r2SCAN+rVV10 run on rhombohedral CuSiSr₂ [R3m, no. 160] finished: mean Bader basin volume V_Bader of Sr = 36.6 Å3, mean Bader basin volume V_Bader of Cu = 21.6 Å3, mean Bader basin volume V_Bader of Si = 30.7 Å3
r2SCAN shifted to the HSE06 gap run on SrGeP2 [I-42d] finished: RI at 589 nm (polarization ⊥ c) = 3.51, index of refraction for c-polarized light (589 nm) = 3.25
r2SCAN run on rhombohedral LuNa₇SSe [R3̄m, no. 166] finished: modulus of rigidity (G) = 7 GPa, elastic modulus (E) = 18 GPa
v2-sregTM run on PtVTe3S [P3m1] finished: magnetic moment = 0.3 Bohr magnetons per atom
revTPSS run on tetragonal Al₂Co₂Ge₂Mn₂Sr [P4mm, no. 99] finished: calculated energy gap = 0.0 eV
PET-OMat-S (machine-learned potential) run on LiZrIrSn [F-43m] finished: aggregate compressional wave velocity VP = 4.838 km s⁻¹, S-wave velocity of the polycrystalline material = 2.684 km s⁻¹, Debye characteristic temperature from elastic data = 345.6 K
r2SCAN+rVV10 with HSE06 band edges run on P63mc ZnO(11-20) on Pmc21 InGaN2(100) [wurtzite (11-20)], fit 3 finished: valence band step from InGaN₂ to ZnO = -0.964 eV, conduction band step from InGaN₂ to ZnO = -0.0366 eV
r2SCAN run on tetragonal Fe₂PtW [I4̄m2, no. 119] finished: magnetic moment = 1.0 Bohr magnetons per atom
PBEsol run on rhombohedral Cl₆In₂NaY [R3, no. 146] (remark: without LO-TO splitting) finished: highest optical phonon frequency at Γ = 269 cm-1
r2SCAN run on tetragonal CaN₂Rh₂Sr [P4̄m2, no. 115] finished: zz component of the Sr electric-field-gradient tensor in its principal axis system = -3.92 ×10²¹ V/m², η of the EFG at Sr = 0.00, magnitude of e²qQ/h at the Sr site = 28.9 MHz, highest zero-field quadrupole resonance frequency of the Sr nuclei = 4.82 MHz, zz component of the Ca electric-field-gradient tensor in its principal axis system = -0.30 ×10²¹ V/m², η of the EFG at Ca = 0.00
r2SCAN run on tetragonal CuGa₂Ru [P4/mmm, no. 123] finished: plasma frequency ωp = 5.30 eV, rms electron group velocity at EF = 7.04 ×10⁵ m/s, bulk resistivity × electron mean free path = 12.8 ×10⁻¹⁶ Ω m², ωp,min = 4.55 eV, highest plasma frequency ωp in any direction = 5.64 eV, ρλ product along the best axis = 11.6 ×10⁻¹⁶ Ω m²
N12 run on TiSn3S4Se4 [Pm], neutral S vacancy (site 1 of 4), 24-atom cell, from the pure elements (remark: doubtful: it includes the strain energy of another functional's geometry) finished: defect formation energy = 1.1 eV
MACE-MPA-0 (machine-learned potential) run on tetragonal MgPd₄Pt₄ [I4/mmm, no. 139] finished: mean atomic volume = 15 A^3/atom
MACE-MPA-0 (machine-learned potential) run on TiInSeS [R3m] finished: mean atomic volume = 22 A^3/atom
r2SCAN run on hcp Ru [P6₃/mmc, no. 194] finished: ρ_calc = 12.44 g/cm3, cohesive energy of the solid = 6.30 eV per atom, Fermi-level density of states = 0.773 per eV per atom; vs lab value: density = 12.3 g/cm³ (hcp, 300 K), cohesive energy = 650.6 kJ/mol (sublimation enthalpy at 298 K)
r2SCAN run on Sc2CoPt9 [P4/mmm] finished: C11 = 318 GPa, C12 = 181 GPa, C13 = 180 GPa, C33 = 320 GPa, C44 = 114 GPa, C66 = 112 GPa